Calculated properties

Task: estimate the r²SCAN result for HfZrB (No. 13) (2 + 2 superlattice).
Answer: V/N 17 Å^3/atom

Q: What does HSE06+D3 give for BiSe₂ (No. 12) (-2.4% uniaxial strain along [010])?
A: The V/N is 27 Å^3/atom.

Task: estimate the r²SCAN result for KOs(PO₄)₂ (No. 148).
Answer: V/N 14 Å^3/atom

Task: estimate the r²SCAN result for LaCu4Al (Cmmm).
Answer: V/N 16 Å^3/atom

Q: What does r2SCAN+rVV10 give for Ti₂PtSe₆ (No. 12) (at 6 GPa)?
A: The V/N is 20 Å^3/atom.

Q: What does PET-OMat-S (machine-learned potential) give for Zr₄GaB (No. 124) (at 2.5 GPa)?
A: The V/N is 18 Å^3/atom.

Q: What does r2SCAN+rVV10 give for BiIF₂ (No. 156)?
A: The V/N is 23 Å^3/atom.

Q: What does HSE give for BaZnGa₂Al (No. 119) (-1% uniaxial strain along [001])?
A: The V/N is 22 Å^3/atom.

Task: estimate the GGA-PBEsol result for Ca₃Au₂Zn₂Sb₄ (No. 164).
Answer: V/N 25 Å^3/atom

Q: What does r2SCAN+rVV10 give for LiGa₂SnBr₅ (No. 36)?
A: The V/N is 28 Å^3/atom.

Task: estimate the r²SCAN result for GeSi₆C (No. 160) (+2.4% uniaxial strain along [1-100]).
Answer: V/N 18 Å^3/atom

Task: estimate the r2SCAN+U result for CuVO₃ (No. 33).
Answer: V/N 10 Å^3/atom